{"compound": "Mg₂InSbO₆", "space_group": "R3", "method": "G0W0 with the Bethe-Salpeter equation (from r²SCAN)", "energy of the lowest direct exciton by G0W0 and the Bethe-Salpeter equation [eV]": 4.55, "computed binding energy of the exciton that the optical gap counts [eV]": 0.33}
{"compound": "KNbO₂", "space_group": "P6₃/mmc", "method": "G0W0 with the Bethe-Salpeter equation (from r²SCAN)", "energy of the lowest direct exciton by G0W0 and the Bethe-Salpeter equation [eV]": 2.12, "computed binding energy of the exciton that the optical gap counts [eV]": 0.16}
{"compound": "Mg₃ZnO₄", "space_group": "Pm-3m", "method": "G0W0 with the Bethe-Salpeter equation (from r²SCAN)", "energy of the lowest direct exciton by G0W0 and the Bethe-Salpeter equation [eV]": 6.11, "computed binding energy of the exciton that the optical gap counts [eV]": 0.32}